Simulation summary

| Formula | Symmetry | Method | Mean linear thermal expansion coefficient at 300 K [10⁻⁶/K] | Mean Grüneisen parameter at 300 K | Heat capacity at constant pressure at 300 K [J/(mol K)] | Entropy at 298.15 K [J/(mol K)] | measured |
|---|---|---|---|---|---|---|---|
| defect chalcopyrite mercury indium selenide (HgIn2Se4) | - | PET-OMAD-S (machine-learned potential) | 8.633 | 0.517 | 169.05 | 305.55 | - |
| rock-salt yttrium monoantimonide (YSb) | Fm-3m, no. 225 | PET-OMAD-S (machine-learned potential) | 10.45 | 1.483 | 48.98 | 78.74 | - |
| BaCaSe2 (barium calcium selenide) | P4/mmm, no. 123 | PET-OMAD-S (machine-learned potential) | 16.92 | 1.745 | 99.88 | 174.92 | - |
| scheelite-type BaWO4 | I41/a | r2SCAN | 11.50 | 1.141 | 117.42 | 153.84 | linear thermal expansion coefficient 23 10⁻⁶/K (tetragonal, along c), heat capacity 133.8 J/(mol K) (298 K), standard entropy 154.1 J/(mol K) (298 K) |